Calculated properties

At the r²SCAN+U level, MgFeSi₂O₆ in C2/c shows a largest magnetic moment from the spin density integrated over an atomic sphere of 3.46 Bohr magnetons.
According to r²SCAN+rVV10, NaAuNpTe$_3$ in Cmcm has a largest magnetic moment from the spin density integrated over an atomic sphere of 3.39 Bohr magnetons and a ΔE (lowest non-altermagnetic order minus lowest altermagnetic order) of -11 meV per magnetic atom.